With DFT-HSE06, we obtain for CaMgZnF6 (calcium magnesium zinc fluoride) (space group P-31c, No. 163) a theoretical minimum direct band gap of 8.11 eV and a theoretical Eg (with SOC) of 8.08 eV.
With DFT-r2SCAN, we obtain for FeCaOSe (space group Pnma, No. 62) a b-axis hole mass mh,b of 14 m0.
Calculations on intermetallic V2Al3 (space group P4/m, No. 83) with DFT-r2SCAN yield a formation energy per atom of -0.3 eV per atom.
With DFT-r2SCAN, we obtain for intermetallic La4Rh (space group I41/amd, No. 141) a worst-axis resistivity scaling figure of merit ρ0 × λ of 28.3 ×10⁻¹⁶ Ω m² and a transport spin polarisation of 14 %.
Calculations on Ba2Cu2O5 (space group Pna21) with DFT-r2SCAN yield an effective electron mass in the a direction of 2.9 m0, an electron effective mass me* along the b direction of 17 m0 and an electron effective mass me* along the c direction of 38 m0.
With HSE06 with spin-orbit coupling, on the junction's k-mesh, we obtain for ordered Mg0.8Hg0.2S (space group R3m, No. 160) a theoretical band gap of the junction material with spin-orbit coupling of 2.27 eV.
With DFT-r2SCAN, we obtain for the (100) surface plane of intermetallic Mg2Pd5Al (space group Pbam, No. 55) (slab thickness = 10.8 Å) a density of states N(E) averaged over approximately EF ± 0.2 eV of 0.293 states/eV per atom.
With DFT-r2SCAN, we obtain for intermetallic WMo2 (space group Fmmm, No. 69) a mass density of 13.17 g/cm³, a mean distance to the closest neighbouring atom of 2.735 Å, an a of 3.161 Å, a b lattice parameter of 4.475 Å, a unit-cell parameter c of 13.40 Å and an average nearest-neighbor distance at the 8-coordinate W site of 2.739 Å.
Calculations on Sn2Zn2AsP3 (space group C2, No. 5) with DFT-r2SCAN yield a frequency of the highest polar LO mode of 352 cm^-1.
Calculations on MgMn5O9F (space group P1) with r2SCAN+U yield a volume per atom of 12 Å³ per atom.
Calculations on intermetallic La2Co (space group R-3m, No. 166) with DFT-r2SCAN yield an average partial charge on lanthanum by Bader partitioning of 0.77 e and an average partial charge on cobalt by Bader partitioning of -1.53 e.
Calculations on LaPt2Mg2 (space group P4/mmm) with vdW-DF3-opt2 yield a lowest zone-center optical phonon frequency (negative if imaginary) of 67.49 cm^-1.
With DFT-PBEsol, we obtain for intermetallic Cu3In (space group I4/mmm, No. 139) a lowest zone-center optical phonon frequency (negative if imaginary) of 107.1 cm^-1.
Calculations on free carriers (electrons) in CaZn2P2 (calcium zinc phosphide) (space group P-3m1, No. 164) with HSE06 + SOC yield a Seebeck coefficient at 600 K and a carrier concentration of 1e+18 cm⁻³ of -610 μV K⁻¹, a Seebeck coefficient at 600 K and a carrier concentration of 1e+19 cm⁻³ of -412 μV K⁻¹, a Seebeck coefficient at 600 K and a carrier concentration of 1e+20 cm⁻³ of -222 μV K⁻¹ and a Seebeck coefficient at 600 K and a carrier concentration of 1e+21 cm⁻³ of -76 μV K⁻¹.
Calculations on intermetallic Sc2CoNi (space group P4/mmm, No. 123) with DFT-r2SCAN (remark: metallic, and in good metals electrons carry most of the heat) yield a Pugh ratio (K/G) of 1.73, a P-wave velocity VP of 5.86 km s⁻¹, a shear-wave speed cs of 3.35 km s⁻¹, a vm of 3.73 km s⁻¹, a characteristic Debye temperature Θ of 443 K and a minimum lattice contribution to the thermal conductivity of 1.1 W/m·K.
Calculations on the neutral H interstitial (H_i) in intermetallic PdCu3 (space group P63/mmc, No. 194) (Pd-rich limit, 24-atom supercell) with DFT-HSE06 (remark: doubtful: it includes the strain energy of another functional's geometry) yield an E_f of 0.2 eV.
Calculations on Mn on W's site in TmAcWO6 (space group P312) with DFT-HSE06 (remark: 4f levels left out) yield an ε(3-/2-) − Ev of 3.71 eV and an Ec − ε(3-/2-) of 0.97 eV.
Calculations on Y3Sc2Cu3 (space group Immm) with DFT-r2SCAN yield a DOS at the Fermi level of 0.85 per eV per atom.
With DFT-r2SCAN, we obtain for intermetallic KAgPb2 (space group Cmcm, No. 63) an average imaginary part of the interband relative permittivity (800–2500 nm) of 20.
Calculations on LiCrCl4 (lithium chromium chloride) (space group Imma, No. 74) with r2SCAN+U yield a volume per atom of 22 Å³ per atom.
With DFT-r2SCAN, we obtain for Li2YNpS4 (lithium yttrium neptunium sulfide) (space group P2/m, No. 10) an electron effective mass me* along the b direction of 0.51 m0, an effective electron mass at 19° to the c direction of 0.56 m0 and an electron effective mass m* along a direction tilted 19° from the reciprocal axis a* of 0.64 m0.
With DFT-r2SCAN, we obtain for intermetallic Sr4Pt3Zn (space group Pmm2, No. 25) a reflectance at 450 nm of 44 %, a reflectance at 550 nm of 45 %, a reflectance at 633 nm of 43 % and a reflectance at 650 nm of 43 %.
With r2SCAN+rVV10 shifted to the HSE06 gap, we obtain for Tl2Pb2USe6 (space group C2/m) a refractive index at 589 nm for light polarized nearly perpendicular to the ab plane of 3.23, a refractive index for 589 nm light polarised at an angle of 7° to the a-axis of 3.47 and a refractive index at 589 nm for light polarized along b of 3.77.
Calculations on ZnV2O4 (zinc vanadium oxide) (space group I41/a, No. 88) (evaluated at temperature T = 600 K) with r2SCAN+U yield a phonon thermal conductivity of 12 W/m·K, an isotopically pure lattice thermal conductivity of 12 W/m·K, a lattice thermal conductivity κL for 100 nm grains of 6.9 W/m·K, a thermal diffusivity α (lattice only) of 3.2 mm²/s, a volumetric specific heat at constant volume of 3.61 MJ/(m³ K) and a heat-capacity-weighted anharmonic phonon linewidth as a percentage of frequency of 2.1.
With DFT-r2SCAN, we obtain for a disordered solid solution of Cd0.75Zn0.25GeP2 (space group I-42d, No. 122) an average Cd–P nearest-neighbor distance of 2.55 Å and an average Zn–P nearest-neighbor distance of 2.41 Å.
With DFT-r2SCAN, we obtain for intermetallic NbNiIrGa (space group I-4m2, No. 119) a worst-axis resistivity scaling figure of merit ρ0 × λ of 66.6 ×10⁻¹⁶ Ω m² and a transport spin polarisation of 45 %.
With DFT-r2SCAN, we obtain for Na3SrB5O10 (space group P-1) an elastic constant C11 of 105 GPa, an elastic constant C12 of 47.0 GPa, an elastic constant C13 of 45.8 GPa, an elastic constant C22 of 73.6 GPa, an elastic constant C23 of 34.1 GPa and an elastic constant C33 of 105 GPa.
Calculations on KAuO (potassium gold oxide) (space group I4/mmm, No. 139) with DFT (LDA) yield a theoretical minimum vertical band gap of 1.514 eV.
With r2SCAN+rVV10, we obtain for Hg3TeSe2 (space group Cc, No. 9) a DOS(EF) (with SOC) of 0.00 per eV per atom.
With DFT-r2SCAN, we obtain for Zr5Si2As2 (space group Cmce, No. 64) a real part of the relative permittivity at 633 nm of 1.2 and an Im(ε) at 633 nm of 14.
Calculations on intermetallic Zn15Ga (space group P-6m2, No. 187) with DFT-r2SCAN yield an Eliashberg coupling constant λ of 0.65, a relative contribution of the three lowest phonon branches to λ of 32 %, a superconducting transition temperature of 1.8 K, an anisotropic superconducting transition temperature of 2.0 K, a McMillan superconducting critical temperature of 2.0 K and a Tc (Allen-Dynes) of 2.1 K.
Calculations on the Fe interstitial (Fe_i) in trigonal YOF with r2SCAN with HSE06 band edges (remark: further charges may be stable) yield an Ec − ε(3+/4+) of 5.67 eV, an ε(2+/3+) − Ev of 1.59 eV, an Ec − ε(2+/3+) of 5.06 eV, an ε(+/2+) − Ev of 2.67 eV and an Ec − ε(+/2+) of 3.97 eV.